DFT results

formula & symmetry & functional & result \\
\hline
Cr$_3$LiFr$_2$F$_{12}$ & R$\bar{3}$m, #166 & r²SCAN+U & unit cell volume (hexagonal axes, Z = 3) 819.7 Å³ \\
Ag$_2$KPS$_4$ & I$\bar{4}$2m, #121 & PET-OMat-S (machine-learned potential) & unit cell volume (Z = 2) 373.9 Å³ \\